DFT results

[r2SCAN meta-GGA] (110) cubic AlNiCoTa surface (No. 216), 4.2 Å slab: workfunction = 4.67 eV
[r2SCAN meta-GGA] (110) tetragonal In6Ba11O3 surface (No. 140), outermost layer Ba4In4, subsurface In: workfunction = 2.63 eV
[BEEF-vdW] (110) tetragonal Zn2NiSc3 surface (No. 123), 6.8 Å slab: workfunction = 3.84 eV
[r2SCAN meta-GGA] (11-22) trigonal PtBaTeO6 surface (No. 149), outermost layer O, subsurface 2 O: workfunction = 5.97 eV
[r2SCAN meta-GGA] (100) orthorhombic Sn2PdLa surface (No. 63), 6.7 Å slab: workfunction = 3.76 eV
[r2SCAN+rVV10] (210) cubic Ga2CoLi surface (No. 225): workfunction = 3.82 eV
[r2SCAN meta-GGA] (110) cubic La21Fe8C12Bi7 surface (No. 225), outermost layer 2 Bi, subsurface 2 La and 4 La: workfunction = 3.00 eV
[r2SCAN meta-GGA] Fe3AlGe (R-3m), (0001) surface, ending in half a plane of Ge over Fe3Al: workfunction = 5.00 eV
[r2SCAN meta-GGA] (001) orthorhombic AlCr3B4 surface (No. 47), outermost layer Al, subsurface Cr: workfunction = 4.00 eV
[PBEsol+SOC] (100) tetragonal Ni2TbP2 surface (No. 139), 5.7 Å slab: workfunction = 3.97 eV
[r2SCAN meta-GGA] Ca3Ir4Si4 (I-43m), (110) surface, ending in Ir over Si: workfunction = 3.88 eV
[r2SCAN meta-GGA] (001) tetragonal Os2NdSi2 surface (No. 139), outermost layer Si, subsurface 2 Os: workfunction = 4.89 eV
[vdW-DF2] (10-10) hexagonal Sn2In3NiY3 surface (No. 189), 19.5 Å slab: workfunction = 3.28 eV
[r2SCAN meta-GGA] (100) tetragonal Ti2HfC3 surface (No. 139), 9.4 Å slab: workfunction = 3.61 eV
[r2SCAN meta-GGA] SrPdAgGe2 (I-4m2), (101) surface, ending in half a plane of Sr over Pd: workfunction = 2.71 eV
[r2SCAN meta-GGA] MoBe12 (I4/mmm), (100) surface, ending in MoBe4 over Be: workfunction = 5.12 eV
[r2SCAN meta-GGA] (100) cubic ordered Ba0.25Sr0.5Ca0.25 surface (No. 225), outermost layer 2 Sr, subsurface BaCa: workfunction = 2.55 eV
[DFT (PBEsol)] (10-11) rhombohedral In6Ag7 surface (No. 166), 14.4 Å slab: workfunction = 4.26 eV
[r2SCAN+rVV10] (010) orthorhombic BiAu2Sr2 surface (No. 65), outermost layer Bi, subsurface Sr: workfunction = 4.51 eV
[r2SCAN meta-GGA] (110) tetragonal Ta3Si2 surface (No. 127), outermost layer Si, subsurface Ta: workfunction = 4.75 eV
[r2SCAN+rVV10] (104) tetragonal Bi2AgY surface (No. 129): workfunction = 4.03 eV
[r2SCAN meta-GGA] (061) orthorhombic Bi2Au2Ca3 surface (No. 65): workfunction = 3.54 eV
[DFT (PBEsol)] (001) monoclinic Ni3FeP2 surface (No. 15), 10.3 Å slab: workfunction = 4.80 eV
[HSE06 hybrid DFT] Ca2PdH4 (I4/mmm), (100) surface, 8.8 Å film (remark: doubtful): workfunction = 3.41 eV